| formula | space group | method | result |
|---|---|---|---|
| monoclinic AuSbTe | #15 | r²SCAN+rVV10 | volume of the conventional unit cell (24 atoms) 652.6 Å³ |
| monoclinic Y₄B₇C₉ | #6 | GGA-PBE | volume of the conventional unit cell (20 atoms) 208.2 Å³ |
| rock-salt SnAs | #225 | r2SCAN meta-GGA | volume of the conventional unit cell 190.2 Å³; number of atoms in the cell 8 |
| orthorhombic scandium tin telluride (Sc₃SnTe₂) | #71 | r²SCAN+rVV10 | volume of the conventional unit cell 303.5 Å³; number of formula units Z 2 |